First-principles data

Task: estimate the r²SCAN result for As3 C1 S3 Sc8 [#166].
Answer: imaginary dielectric function ε2 (interband only) at 0.5 eV 27, imaginary dielectric function ε2 (interband only) at 0.75 eV 11, imaginary dielectric function ε2 (interband only) at 1 eV 8.7, imaginary dielectric function ε2 (interband only) at 1.25 eV 7.0, imaginary dielectric function ε2 (interband only) at 1.5 eV 5.9 and imaginary dielectric function ε2 (interband only) at 2 eV 5.4